crystal, space group, functional, remark, result
CdPbSe2, C2/m, hybrid DFT (HSE06), doubtful: it includes the strain energy of another functional's geometry, formation energy referenced to the Fm-3m phases of PbSe and CdSe -8.055 meV atom⁻¹
"non-crystalline hafnium titanium lanthanum niobium oxide (Ti/(Hf+Ti+La+Nb) = 0.2, La/(Hf+Ti+La+Nb) = 0.1, Nb/(Hf+Ti+La+Nb) = 0.08)", -, r²SCAN with HSE06's shift, a learned potential made the glass, calculated optical band gap Eg from the Tauc plot 4.372 eV; index of refraction at 633 nm 2.138